compound  symmetry  method  mean plasma energy ħω_p [eV]
Cs3Cd4As4  I4/mmm  r2SCAN, from the Fermi surface  1.81
Zr3Sb  I-4  PBEsol, from the Fermi surface  1.32
In₂CdPt₂Pd  Cmmm, orthorhombic  r2SCAN+rVV10, from the Fermi surface  5.74
Sn₂AlY₅  Cmcm, orthorhombic  r2SCAN, from the Fermi surface  1.09
Ho₂Sb₅  P2₁/m, monoclinic  r2SCAN+rVV10, from the Fermi surface  1.81
Fe₅V₃H  P4/mmm, tetragonal  r2SCAN, from the Fermi surface  3.60
Hg₂BaNa₅  P4/mmm, tetragonal  r2SCAN+rVV10, from the Fermi surface  4.05
Ir₃LaB₂  P6/mmm, hexagonal  r2SCAN+rVV10, from the Fermi surface  3.93
Tl₅CaO₂  R3̄m, rhombohedral  r2SCAN, from the Fermi surface  4.86
SnRh₂  Pnma, orthorhombic  r2SCAN, from the Fermi surface  2.85
RhBaH₂  P3₁21, trigonal  r2SCAN+rVV10, from the Fermi surface  3.87
Al₂NaGe  Cmcm, orthorhombic  r2SCAN, from the Fermi surface  3.85